orthorhombic SSe6Zn7 (Imm2, No. 44), neutral vacancy on the Zn sublattice (site 3 of 4), relative to the pure elements, supercell of 28 atoms by rev-vdW-DF2 (remark: doubtful: it includes the strain energy of another functional's geometry) → ΔEf 3.1 eV
triclinic CuV2O6 (copper metavanadate) (P-1, No. 2), neutral vacancy on the vanadium sublattice, vanadium chemical potential at its upper limit by DFT-r2SCAN → ΔEf 11.5 eV
Ti2AlN (P63/mmc), neutral N vacancy, N-rich by DFT-r2SCAN → ΔEf 5.1 eV
tetragonal BiCa4ITe2 (I4/mmm, No. 139), neutral interstitial Li atom, relative to the pure elements, supercell of 32 atoms by MS-B86bl (remark: doubtful: it includes the strain energy of another functional's geometry) → ΔEf 0.9 eV
tetragonal HgLi2Se4Si (I-42m, No. 121), neutral vacancy on the Li sublattice, relative to the pure elements, supercell of 32 atoms by DFT-r2SCAN → ΔEf 3.4 eV
Pd5Al3 (P63/mcm), neutral Al vacancy, 32-atom cell, Al-rich by rSCAN (remark: doubtful: it includes the strain energy of another functional's geometry) → ΔEf 2.7 eV
orthorhombic Li2MnNaO4 (Pmn2_1, No. 31), neutral vacancy on the Mn sublattice, manganese chemical potential at its upper limit by r2SCAN+U → ΔEf 8.8 eV
orthorhombic Al2Ca5Sb6 (Pbam, No. 55), neutral vacancy on the Sb sublattice, antimony chemical potential at its upper limit by r2SCAN+rVV10 → ΔEf 1.5 eV
hexagonal Ag3CaGa2 (P6/mmm, No. 191), neutral interstitial N atom, relative to the pure elements, supercell of 36 atoms by r2SCAN+SOC (remark: doubtful: it includes the strain energy of another functional's geometry) → ΔEf 0.2 eV
trigonal HfNW (P3m1, No. 156), neutral antisite W on the Hf sublattice, relative to the pure elements, supercell of 27 atoms by r2SCAN+SOC → ΔEf 2.4 eV
tetragonal Mg2Te5Zn3 (I-4m2, No. 119), neutral antisite Zn on the Mg sublattice, relative to the pure elements, supercell of 30 atoms by PET-OMat-S+D3(BJ) (machine-learned potential) → ΔEf 0.8 eV
tetragonal AlCu2GaTe4 (I-42m, No. 121), neutral vacancy on the Te sublattice, relative to the pure elements, supercell of 32 atoms by vdW-DF-cx (remark: doubtful: it includes the strain energy of another functional's geometry) → ΔEf 2.7 eV